DFT results

With r²SCAN+rVV10, we obtain for TlLuSe2 [R-3m] an EFG tensor eigenvalue V$_{zz}$ for Se of 2.63 ×10²¹ V/m² and an EFG asymmetry parameter η at the Se site of 0.00.
Calculations on a Ru-for-Pd substitution in palladium diselenide [Pbca] (1 of 8 replaced) with hybrid DFT (HSE06) (remark: doubtful: it includes the strain energy of another functional's geometry) yield a substitutional energy of -1.2 eV.
With DFT (PBEsol), we obtain for CuNiO$_2$ [C2/c] a volume per atom of 10 Å^3/atom.
Calculations on Pt$_3$Ir$_2$CuAl$_6$ [Cmmm] (fixed Pt$_3$Ni$_2$CuAl$_6$ cell) with vdW-DF-C09 yield an electronic density of states near the Fermi level (within about 0.4 eV) of 0.301 states/eV per atom.
Calculations on C$_7$H$_9$AgF$_4$O$_4$S$_2$ [P-1] with r²SCAN+rVV10 yield a C24 of 0.1 GPa, a C25 of -3.5 GPa, a C26 of 0.8 GPa, a C34 of 0.4 GPa, a C35 of 0.8 GPa and a C36 of 0.4 GPa.
With hybrid DFT (HSE06), we obtain for a Cu vacancy in argyrodite Cu$_8$SiSe$_6$ [Pmn2$_1$] (Wyckoff position 2a (0, 0.09, 0)) (remark: By its imaginary polar vibration the perfect crystal would distort at 0 K, and these numbers are for the undistorted form) a charge-state transition level (0/−) referenced to the VBM of 0.03 eV and a charge-state transition level (0/−) under the CBM of 1.26 eV.
With r²SCAN with HSE06 band edges, we obtain for Zr on Sm's site in Sm(SeO3)Cl [Pnma] (in equilibrium with the phases into which the crystal would decompose) (remark: further charges may be stable) a formation energy E$_f$ of the defect with charge +1 for a Fermi level at the top of the valence band of -1.18 eV, a formation energy E$_f$ of the defect with charge 0 for a Fermi level at the top of the valence band of 2.66 eV and a formation energy E$_f$ of the defect with charge -1 for a Fermi level at the top of the valence band of 6.49 eV.
Calculations on Ca$_2$Pt$_3$O$_8$ [R-3m] with DFT (r2SCAN) yield an rms vibrational amplitude of calcium along a single axis at T = 0 K of 0.045 angstrom, an rms vibrational amplitude of platinum along a single axis at T = 0 K of 0.026 angstrom and an rms vibrational amplitude of oxygen along a single axis at T = 0 K of 0.051 angstrom.
Calculations on Hf6FeAl2 [P-62m] with DFT (r2SCAN) yield a C11 of 201 GPa, a C12 of 88.9 GPa, a C13 of 72.5 GPa, a C33 of 186 GPa and a C44 of 76.6 GPa.
With DFT (r2SCAN), we obtain for Ti$_4$CoPd$_3$ [P4/mmm] a Ti–Co nearest-neighbor distance of 2.56 angstrom and a Ti–Pd nearest-neighbor distance of 2.75 angstrom.
With r²SCAN + spin-orbit coupling, we obtain for Sr$_3$YRhO$_6$ [R-3c] a hole-band spin splitting of 0.00 meV, a spin-splitting coefficient α$_{VB}$ of 0.00 eV Å, a conduction-band spin splitting of 0.00 meV and a coefficient α of the linear-in-k spin splitting in the conduction band of 0.00 eV Å.
Calculations on GaAl$_3$N$_2$P$_2$ [P3m1] (+3% equibiaxial strain in (0001)) with vdW-DF2 yield a volume per atom of 17 Å^3/atom.